Computed values

LuInO3 (Ibca), temperature: 300, mass of: In, mass: 27.0 | Boltzmann equation in r²SCAN, with In's mass set to 27 | κ<sub>l</sub>,avg (300 K, BTE, r2SCAN, mass of one element modified): 10.32 W/m·K | r2SCAN Boltzmann-transport lattice thermal conductivity κ<sub>l</sub> along the best-conducting direction at 300 K after mass substitution on one element: 11.21 W/m·K | lowest directional κ<sub>L</sub> at 300 K (r2SCAN, phonon BTE, mass of one element altered): 8.70 W/m·K | ratio of maximum to minimum directional lattice thermal conductivity at 300 K from the Boltzmann transport equation with r2SCAN and an altered atomic mass for one element: 1.29 | r2SCAN BTE isotope-pure κ<sub>ph</sub> at T = 300 K, averaged over directions, with one element assigned a different mass: 10.33 W/m·K | r²SCAN BTE mode-averaged phonon linewidth normalized by frequency at 300 K with mass substitution on one element: 1.51 %
PuInTl<sub>2</sub>Br<sub>6</sub> (P2<sub>1</sub>/c) | r²SCAN+U | width of the fully spin-polarized energy window below the VBM: 0.27 eV | conduction band edge splitting ΔE<sub>c</sub> between spin channels: 1.39 eV
SnNiBr<sub>6</sub> (P-31c) | HSE06 hybrid DFT | theoretical minimum vertical gap between the valence and conduction bands: 2.99 eV | theoretical energy gap including spin-orbit interaction: 2.87 eV
FeSiF6 (No. 2) | r²SCAN+U | E<sub>form</sub>: -3.11 eV atom⁻¹